DFT results

r²SCAN gives LiHg2In2 (space group Immm) a heat of formation of -0.15 eV per atom.
r²SCAN gives Na5Ir2(HF2)F10 (space group C2) (no spin) a heat of formation of -2.27 eV per atom.